crystal, space group, theory, remark, result
Ba3NdRu2O9, "P63/m, #176", DFT-r2SCAN, 4f levels left out; 4f moments left out, computed hydrostatic deformation potential of the lowest direct gap (dE/d ln V) 2.39 eV; volume scaling exponent of the magnetic moment 0.14; bulk modulus of elasticity 123 GPa
LuGaAl2O6, "R3m, #160", DFT-r2SCAN, -, E_f -3.0 eV/atom